Computed values

Formula & Symmetry & Functional & Result \\
\hline
tetragonal Sr$_{5}$Al$_{3}$F$_{19}$ & I4/m & r2SCAN & electron density-of-states effective mass 0.56 m_e; effective density of states for electrons at T = 300 K 1.1e+19 per cm³; energy distance from the lowest conduction band to the next 1.03 eV; DOS effective mass m*$_{DOS}$ (holes) 27 m_e; 300 K effective density of valence-band states N$_{V}$ 3.6e+21 per cm³; valence-band separation E$_{v1}$ − E$_{v2}$ 0.00 eV \\
tetragonal BaSmFe$_{2}$O$_{5}$ & P4/mmm & r2SCAN+U & electron density-of-states effective mass 8.6 m_e; effective density of states for electrons at T = 300 K 6.3e+20 per cm³; gap to the next-higher conduction band in the same spin channel 0.46 eV; effective mass of holes 1.7 m_e; DOS effective mass m*$_{DOS}$ (holes) 7.2 m_e; 300 K effective density of valence-band states N$_{V}$ 4.8e+20 per cm³ \\